Simulation summary

BiSbI₂ (C2/m, #12) | r2SCAN+D4 | volume of the unit cell (32 atoms) 1292 Å³
ZrHf₃P₃O (Imma, #74) | r²SCAN | cell volume 525.3 Å³ | number of formula units Z 4 | volume per atom 16.42 Å³
ordered Hg₀.₂Zn₀.₈Te (P3m1, #156) | r²SCAN | unit cell volume (20 atoms) 598.0 Å³
Ag₆NBr₃ (Fm-3m, #225) | GGA-PBEsol | volume of the conventional unit cell (Z = 4) 852.7 Å³ | volume per atom 21.32 Å³
MgHg4SSe4 (R3m) | HSE | volume of the conventional unit cell (hexagonal axes) 843.2 Å³ | number of formula units Z 3
SrCaTe2 (R-3m) | r²SCAN | unit cell volume (hexagonal axes, 12 atoms) 420.2 Å³ | volume per atom 35.02 Å³
Re₄YSi₂ (Cmmm, #65) | r2SCAN+rVV10 | cell volume (14 atoms) 229.9 Å³ | volume per atom 16.42 Å³
LaB2C2 (P4/mbm) | r²SCAN | unit cell volume (Z = 2) 116.1 Å³ | volume per atom 11.61 Å³
α-Fe₂O₃ | r2SCAN+U+rVV10 | unit cell volume (hexagonal axes, Z = 6) 302.1 Å³
A15 SnV₃ | LDA | conventional cell volume (8 atoms) 114.2 Å³
Ba2Au6InAl (C2/m) | r²SCAN | volume of the unit cell 519.6 Å³ | number of formula units Z 2
Hf4N3 (R-3m) | MACE-MPA-0 (machine-learned potential) | unit cell volume (hexagonal axes) 279.1 Å³ | number of formula units Z 3
Si (Ia-3, #206) | modified Tersoff (force field) | conventional cell volume 289.7 Å³ | number of atoms in the cell 16 | volume per atom 18.11 Å³
Tl₂Cs₂Sb (C2/c, #15) | r2SCAN+rVV10 | volume of the conventional unit cell 840.0 Å³ | number of atoms in the cell 20
MgY₂La (R-3m, #166) | r²SCAN | unit cell volume (hexagonal axes) 383.2 Å³ | number of atoms in the cell 12 | volume per atom 31.93 Å³
δ-Ni₂Al₃ | PET-OMAD-S (machine-learned potential) | unit cell volume 67.48 Å³ | number of formula units Z 1